Computed values

La2Te4SO14 (space group P-1) by r²SCAN => 5d-projected electron count per La site in the occupied bands 1.1, lanthanum 5d band centre (filled states only, valence band top at zero) -3.03 eV, 4f-projected electron count per La site in the occupied bands 0.2, lanthanum 4f band centre (filled states only, valence band top at zero) -1.99 eV, 5s-projected electron count per Te site in the occupied bands 1.4, tellurium 5s band centre (filled states only, valence band top at zero) -7.93 eV
Hf2ZrFe3 (space group P4/mmm, tetragonal) by r²SCAN => 5d-projected electron count per Hf site in the occupied bands 3.1, Hf 5d-band center vs. EF (occupied states) -2.25 eV, 4d-projected electron count per Zr site in the occupied bands 3.2, Zr 4d-band center vs. EF (occupied states) -2.17 eV, 3d-projected electron count per Fe site in the occupied bands 6.9, Fe 3d-band center vs. EF (occupied states) -1.51 eV
LiCuMnCl4 (space group Imma, orthorhombic) by r2SCAN+U => 3d-projected electron count per Cu site in the occupied bands 9.9, copper 3d band centre (filled states only, valence band top at zero) -0.43 eV, 3d-projected electron count per Mn site in the occupied bands 5.2, manganese 3d band centre (filled states only, valence band top at zero) -4.29 eV, 3p-projected electron count per Cl site in the occupied bands 5.7, chlorine 3p band centre (filled states only, valence band top at zero) -4.21 eV
PbH4Se (space group Cmcm) by r2SCAN+rVV10 => 6s-projected electron count per Pb site in the occupied bands 1.9, lead 6s band centre (filled states only, valence band top at zero) -6.94 eV, 6p-projected electron count per Pb site in the occupied bands 1.7, 1s-projected electron count per H site in the occupied bands 1.0, hydrogen 1s band centre (filled states only, valence band top at zero) -5.99 eV, 4p-projected electron count per Se site in the occupied bands 4.6
Mg5Rh2ZnIn2 (space group P4/mbm) by r²SCAN => 5p-projected electron count per In site in the occupied bands 2.9, In 5p-band center vs. EF (occupied states) -2.84 eV
BaAu12 (space group I4/mmm) by r²SCAN => 5p-projected electron count per Ba site in the occupied bands 6.0, Ba 5p-band center vs. EF (occupied states) -13.49 eV, 5d-projected electron count per Au site in the occupied bands 9.8, Au 5d-band center vs. EF (occupied states) -4.22 eV
GdRuO4 (space group P-1, triclinic) by r²SCAN => 5d-projected electron count per Gd site in the occupied bands 1.1, gadolinium 5d band centre (filled states only, valence band top at zero) -3.46 eV, 4f-projected electron count per Gd site in the occupied bands 7.1, gadolinium 4f band centre (filled states only, valence band top at zero) -2.87 eV, 4d-projected electron count per Ru site in the occupied bands 5.6, ruthenium 4d band centre (filled states only, valence band top at zero) -4.28 eV
Yb5Si3O12S (space group P63/m) by r²SCAN => 2p-projected electron count per O site in the occupied bands 5.0, O 2p-band center vs. EF (occupied states) -4.33 eV, 3p-projected electron count per S site in the occupied bands 4.7, S 3p-band center vs. EF (occupied states) -2.40 eV